First-principles data

At the r2SCAN meta-GGA level, ordered Ni3In0.5Al0.5 (P4/mmm) shows an indium electric field gradient (Vzz) of 1.79 ×10²¹ V/m², an electric field gradient asymmetry η at the indium nucleus of 0.00, an unsigned quadrupole coupling constant (QCC) of In of 33.5 MHz, a frequency of the uppermost In NQR line of 5.58 MHz, an aluminum electric field gradient (Vzz) of -0.21 ×10²¹ V/m² and an electric field gradient asymmetry η at the aluminum nucleus of 0.00. According to r2SCAN meta-GGA, PbBiAl2O5F (P4_2/m) has a shear elastic modulus of 36 GPa and a Young's modulus E of 90 GPa. At the r2SCAN meta-GGA level, a (111) slab of ScSn (Cmcm) shows a work function Φ of 4.24 eV. According to r2SCAN+rVV10, CsK2Np3S8 (Pc) has a VBM-referenced center of mass of the occupied Np 5f partial DOS of -0.97 eV, a S 3p orbital occupancy per atom of 4.6 and a VBM-referenced center of mass of the occupied S 3p partial DOS of -2.05 eV. According to r2SCAN meta-GGA, Pb2PoS (P-3m1) has a shear elastic modulus of 21 GPa and a Young's modulus E of 54 GPa. At the HSE06 hybrid DFT level, ErCrO3 (Pnma) shows an electronic dielectric constant of 4.59, a refr. index of 2.14, a linear birefringence of 0.038, a below-gap reflectance of 0.132 and an electronic polarisability of 6.97 Å³ per formula unit. According to r2SCAN + SOC, mobile electrons in Cs3BP2 (C2/c) has an absolute Seebeck coefficient S(T = 900 K) at doping level N = 1e+18 cm⁻³ of -682 μV/K, an absolute Seebeck coefficient S(T = 900 K) at doping level N = 1e+19 cm⁻³ of -484 μV/K, an absolute Seebeck coefficient S(T = 900 K) at doping level N = 1e+20 cm⁻³ of -289 μV/K and an absolute Seebeck coefficient S(T = 900 K) at doping level N = 1e+21 cm⁻³ of -110 μV/K. According to r2SCAN meta-GGA, Na3In3TcO8 (R-3m) has an effective mass of electrons in the (001) plane of 0.45 m₀ and an electron effective mass along c of 0.79 m₀. At the r2SCAN meta-GGA level, NaPa2WO8 (Cmmm) shows a theoretical smallest direct gap of 0.29 eV and a theoretical fundamental gap including spin–orbit effects of 0.26 eV. According to r2SCAN+rVV10 shifted to the HSE06 gap, K2LiPuBr6 (P21/c) has a n∞ of 1.72, an electronic dielectric constant of 2.96, a real part of the complex refractive index at 589 nm of 1.74, a long-wavelength birefringence of 0.009, a birefringence value (Δn) at λ = 589 nm of 0.010 and a constringence of 42. At the r2SCAN+U level, SrLa3Mn3CrO12 (R3) (at 300 K) shows a lattice thermal conductivity along the a axis within a single 100 nm grain of 1.9 W/m·K, a κL along b in a single 100 nm grain of 1.9 W/m·K and a κL ∥ c (within one 100 nm grain) of 2.1 W/m·K. According to r2SCAN meta-GGA, Ca2RuSnN (P4/mmm) has a shear elastic modulus of 39.3 GPa, a Young's modulus E of 101 GPa, a Poisson's ratio of 0.28, a crystal density of 5.30 g/cm^3 and a bulk modulus (K) of 67.7 GPa. According to HSE06 hybrid DFT, MgCr4S8 (F-43m) has a theoretical energy gap for one spin direction of 2.72 eV. At the r2SCAN+rVV10 level, Tl2Sc2USe6 (C2/m) shows an effective density of states in the valence band at room temperature of 7.6e+19 cm⁻³, an energy separation to the next valence band of the same spin of 0.06 eV and a separation of the valence-band edges of the two spin channels of 0.35 eV. At the r2SCAN+rVV10 level, rhombohedral RbLuSe2(11-20) covered by cubic NdS(100), lattice match 2 (remark: this method failed a lab check: work of separation) shows a work of separation (WoS) of 0.636 J/m^2. According to r2SCAN meta-GGA, SrAuF4 (I4/mcm) has a band gap pressure coefficient of 2.8 meV/GPa, a theoretical ∂Eg/∂(ln V) of -0.19 eV, a theoretical direct band gap deformation potential ∂Eg,dir/∂ln V of -0.24 eV, a log-log slope of magnetic moment versus volume of 0.05 and a bulk modulus (K) of 68.7 GPa. At the r2SCAN + SOC level, electrons in α-B (R-3m) shows a maximum PF/τ at room temperature of 32 ×10¹⁰ W/(m K² s), a maximum PF/τ at 600 K of 80 ×10¹⁰ W/(m K² s) and a maximum PF/τ at 900 K of 120 ×10¹⁰ W/(m K² s). According to r2SCAN meta-GGA, Sn2GeF6 (P-1) has a dimensionless Fröhlich coupling strength for electrons of 5.46, a polaron binding energy for electrons of 221 meV, a hole Fröhlich coupling constant of 6.91 and an average ħω_LO of 37 meV. At the r2SCAN meta-GGA level, Y2CuAuO4 (P-6m2) shows an rms vibrational amplitude of yttrium in the c direction at 298 K of 0.125 Å, an rms displacement of Y perpendicular to c at 298 K of 0.069 Å, an rms vibrational amplitude of copper in the c direction at 298 K of 0.079 Å, an rms displacement of Cu perpendicular to c at 298 K of 0.131 Å, an rms vibrational amplitude of gold in the c direction at 298 K of 0.079 Å and an rms displacement of Au perpendicular to c at 298 K of 0.114 Å. At the r2SCAN meta-GGA level, a (100) slab of titanite-type CaSi2O5 (C2/c) shows a surface formation energy of 0.58 J/m^2. According to r2SCAN+rVV10, Hf-terminated orthorhombic perovskite-structured SrHfO3(101) with a Zn(0001) overlayer (remark: this method failed a lab check: a work of adhesion's change between two substrates) has an interfacial cleavage energy of 0.85 J/m^2, a work of adhesion Wad (at most 2γ_metal) of 0.85 J/m^2 and a wetting angle θ of 62 degrees. According to r2SCAN with HSE06 band edges, interstitial P in ordered Ga0.5Al0.5P (P-4m2) (remark: further charges may be stable) has a zero-phonon line for hole capture in charge state -1 of 1.32 eV, a dFC (hole capture, initial charge state -1) of 0.20 eV, a mean phonon energy ħω for hole capture at q = -1 of 41 meV, a lower bound on the electron–phonon coupling strength (Huang–Rhys S) for hole capture at defect charge -1 of 5.0, a classical activation barrier to radiationless hole capture at a centre of charge -1 of 1.52 eV and a peak photon energy emitted if hole capture by the -1 charge state is radiative of 1.12 eV. At the r2SCAN+rVV10 shifted to the HSE06 gap level, Sb(HF2)F4 (C2/m) shows a principal refractive index at 589 nm (axis close to the bc-plane normal) of 1.42, an index of refraction along b at a wavelength of 589 nm of 1.44 and a principal index of refraction at λ = 589 nm with vibration direction 6° from c of 1.47. According to r2SCAN with HSE06 band edges, Nd on the Hg site in Cu2HgIn2S5 (Cm) (in the growth that favours it most) has a ΔEf(q = +1) with the Fermi energy at the VBM of 0.98 eV and a ΔEf(q = 0) with the Fermi energy at the VBM of 1.72 eV.